[PET-OMat-S (machine-learned potential)] Mo2Co3Al [P63/mmc, No. 194]: unit cell volume = 149.1 Å³, number of atoms in the cell = 12, volume per atom = 12.43 Å³
[SevenNet-0 (machine-learned potential)] LaYAl2O6 [R32, No. 155]: volume of the unit cell (hexagonal axes, 30 atoms) = 324.1 Å³
[HSE06] BaIrH6 [R-3m]: unit-cell volume (hexagonal axes, Z = 3) = 290.7 Å³
[PET-OMAD-S (machine-learned potential)] InBiS2 [P3m1, No. 156]: conventional cell volume = 148.6 Å³, number of formula units Z = 1
[PBEsol] MgZnTe2 [Pm]: cell volume V (16 atoms) = 490.0 Å³
[r2SCAN] LaLuB12 [Fm-3m]: cell volume V (Z = 4) = 556.3 Å³
[r2SCAN] Zr4Mo3 [I4/mmm, No. 139]: cell volume V (14 atoms) = 272.3 Å³, volume per atom = 19.45 Å³
[PET-OMAD-S (machine-learned potential)] Sr4SnAs [Cmcm]: unit cell volume = 825.9 Å³, number of atoms in the cell = 24, volume per atom = 34.41 Å³
[PW91] HgTe [Pm-3m, No. 221]: volume of the conventional unit cell = 55.13 Å³, number of atoms in the cell = 2
[PBE] Ge3Cd3STe5 [Pmmm, No. 47]: unit cell volume = 318.9 Å³, number of formula units Z = 1
[PET-OMat-S (machine-learned potential)] IrNiRuSi6 [Imm2, No. 44]: unit cell volume (Z = 2) = 265.8 Å³
[r2SCAN] YZrN2 [R-3m, No. 166]: unit cell volume (hexagonal axes) = 157.8 Å³, number of formula units Z = 3
[r2SCAN] Sr2RhAu3Ge4 [P-4m2]: conventional cell volume = 208.4 Å³, number of formula units Z = 1
[PBEsol] Ge2Sn4SiC [Amm2, No. 38]: unit cell volume (16 atoms) = 396.8 Å³
[r2SCAN] Cu3RuO6 [R-3, No. 148]: unit cell volume (hexagonal axes) = 603.6 Å³, number of formula units Z = 6, volume per atom = 10.06 Å³
[MACE-MPA-0 (machine-learned potential)] MgInGaTe4 [I-4, No. 82]: volume of the unit cell (Z = 2) = 488.2 Å³
[r²SCAN+rVV10] Y2PdAg [Fm-3m, No. 225]: conventional cell volume = 355.9 Å³, number of formula units Z = 4, volume per atom = 22.25 Å³
[r²SCAN+SOC] SrCa3Ga2 [P4mm]: volume of the conventional unit cell (6 atoms) = 190.8 Å³
[PET-OMAD-S (machine-learned potential)] RbZnAlBr6 [P312, No. 149]: volume of the unit cell (Z = 1) = 289.5 Å³
[PBEsol] La2PdSi6 [Amm2, No. 38]: volume of the unit cell (18 atoms) = 357.3 Å³
[HSE06] 10H-SiC [P3m1, No. 156]: unit cell volume (20 atoms) = 205.6 Å³, volume per atom = 10.28 Å³
[PET-MAD-S 1.6 (machine-learned potential)] GaMoO4F [P4/nmm, No. 129]: cell volume (14 atoms) = 182.7 Å³
[r2SCAN] Ti2In [Cmcm, No. 63]: conventional cell volume = 220.7 Å³, number of atoms in the cell = 12
[PBE+D3(BJ)] Ga4PAs2Sb [I-42m]: unit cell volume = 379.8 Å³, number of formula units Z = 2
[LAK] Li3Si [Pm-3m, No. 221]: cell volume (4 atoms) = 60.81 Å³
[r2SCAN] Cs3CuPdS4 [Cmc21, No. 36]: conventional cell volume (Z = 4) = 1122 Å³, volume per atom = 31.17 Å³
[LDA] SrMgAu2Ge2 [P-3m1]: cell volume V = 121.4 Å³, number of atoms in the cell = 6, volume per atom = 20.24 Å³
[r2SCAN] NdNi2In [Pmma]: unit cell volume (8 atoms) = 148.9 Å³, volume per atom = 18.61 Å³
[r²SCAN+rVV10] InSnBi [Pnma]: cell volume V = 349.2 Å³, number of atoms in the cell = 12, volume per atom = 29.10 Å³
[PBEsol+D3(BJ)] SrGaAlSe4 [P4/nbm, No. 125]: volume of the unit cell = 345.3 Å³, number of atoms in the cell = 14
[PBE0] MgP2O6 [C2/c]: unit cell volume = 859.0 Å³, number of atoms in the cell = 72
[r2SCAN] TaNiIr [Cmcm]: unit cell volume = 176.4 Å³, number of formula units Z = 4